Calculated properties

GGA-PBEsol gives Ga5SeS4 (Immm) a bulk modulus B of 75 GPa.
LAK gives cubic dicalcium silicide a total magnetic moment per atom of 0.0 μB/atom.
r2SCAN meta-GGA gives Ba6Ta5O18 (R-3m) a bulk modulus B of 135 GPa.
r2SCAN meta-GGA gives Sr2FeAuS4 (Pmc21) an average volume per atom of 26 Å^3/atom.
GGA-PBE predicts that iron(II) iodide (FeI2) (P-3m1) has a ΔEf of -0.1 eV per atom. As measured, FeI2 (P-3m1) has a formation enthalpy of -27 kcal/mol, or -0.39 eV/atom (298 K).
HSE06 hybrid DFT gives a-Si25.9Mg11.1O63 (remark: a learned potential made the glass) a computed gap with tail states of 5.50 eV.
r²SCAN+U predicts that ZnCoGeO4 (Cmcm) has a zinc 3d occupation number per atom of 9.9, an occupied Zn 3d band center relative to the valence band maximum of -5.28 eV, a cobalt 3d occupation number per atom of 7.2, an occupied Co 3d band center relative to the valence band maximum of -2.43 eV, a germanium 4s occupation number per atom of 0.5 and an occupied Ge 4s band center relative to the valence band maximum of -8.02 eV.
r²SCAN+rVV10 with HSE06 band edges gives a half-Heusler lithium zinc nitride (110)/cubic carbon(110) heterostructure a VBO (LiZnN relative to C) of 0.15 eV and a CBO (LiZnN relative to C) of -3.25 eV.
r²SCAN+rVV10 gives Tb6NiBr10 (P-1) a ΔEf of -1.8 eV per atom.
r²SCAN+rVV10 gives Ba6AsP2N (P21/c) an average Bader volume of Ba of 31.3 Å^3, an average Bader volume of As of 44.3 Å^3, an average Bader volume of P of 45.6 Å^3 and an average Bader volume of N of 21.5 Å^3.
HSE06+SOC gives holes in BaHI (P4/nmm) a Seebeck coefficient (1e+18 cm⁻³ doping, 300 K) of 444 μV K⁻¹, a Seebeck coefficient (1e+19 cm⁻³ doping, 300 K) of 251 μV K⁻¹, a Seebeck coefficient (1e+20 cm⁻³ doping, 300 K) of 95 μV K⁻¹ and a Seebeck coefficient (1e+21 cm⁻³ doping, 300 K) of 51 μV K⁻¹.
optB88-vdW predicts that the (101) face of Ta2WSi2 (P4/mbm) (12.4 Å film) has a WF of 4.4 eV.
r2SCAN meta-GGA predicts that Mg2BN2Cl (C2/c) has a mass density of 2.28 g/cm³, an E_hull (compound itself excluded from the hull) of 2 meV atom⁻¹ and an energy of cohesion of 4.80 eV per atom. Experiment gives Mg2BN2Cl (orthorhombic) a density of 2.385 g/cm³ (powder, X-ray density).
r2SCAN meta-GGA gives Cr2As (P-62m) a bulk modulus B of 91 GPa.
r²SCAN+SOC gives Ba2AlSbS5 (Pnma) a VB spin splitting of 0.00 meV, a linear spin-splitting coefficient for holes of 0.00 eV Å, a SOC-induced conduction-band spin splitting of 0.00 meV and a k-linear conduction-band spin-splitting coefficient of 0.00 eV Å.
r²SCAN+rVV10 gives Cs2Ag2ThS4 (C2/m) a nearest-neighbour bond length d(Ag–S) of 2.56 Å, a nearest-neighbour bond length d(Th–S) of 2.80 Å and a nearest-neighbour bond length d(Cs–S) of 3.49 Å.
r²SCAN+rVV10 with HSE06 band edges gives Mg-site Mn (Mn_Mg) in Mg3Te2Se (Cc) (site 4a at 0.03 0.42 0.02, in the growth that favours it most) (remark: further charges may be stable) a formation energy (charge -1, Fermi level at VBM) of 3.69 eV.
PET-OMat-S (machine-learned potential) gives Rh4Ni (R-3m) a bulk modulus B of 232 GPa.
r2SCAN meta-GGA gives CsRbK2Sb2O5 (Cm) a ΔEf of -1.6 eV per atom.
r²SCAN+rVV10 gives InSn5Te6 (C2/m) an average In Bader charge of 0.64 e, an average Sn Bader charge of 0.68 e and an average Te Bader charge of -0.67 e.
r²SCAN+rVV10 gives Cs3Li2ScBr8 (P-3m1) a cesium 5p occupation number per atom of 6.0, an occupied Cs 5p band center relative to the valence band maximum of -7.15 eV, a scandium 3d occupation number per atom of 1.6, a bromine 4p occupation number per atom of 5.6 and an occupied Br 4p band center relative to the valence band maximum of -1.85 eV.
r²SCAN+U+rVV10 predicts that CoAl2Br8 (C2/m) has a valence-band hole effective mass at an angle of 25° to c of 4.3 mₑ, a hole effective mass along [010] of 5.3 mₑ and a hole effective mass at 2° from [101] of 11 mₑ.
HSE06 hybrid DFT predicts that Hf-site P (P_Hf) in a-HfSiO4 (mean over sites) (remark: this method missed its lab check; a learned potential made the glass) has an ε_vert(0→-1) − E_VBM of 4.68 eV, a vertical charge transition level below the CBM, charge 0 to -1 of 1.27 eV, an ε_vert(-1→0) − E_VBM of 0.74 eV and a vertical charge transition level below the CBM, charge -1 to 0 of 5.19 eV.
r2SCAN meta-GGA gives Ti3Ru2Pt (P4/mmm) a D(E) averaged from about 0.2 eV below to about 0.2 eV above EF of 0.850 states/eV per atom.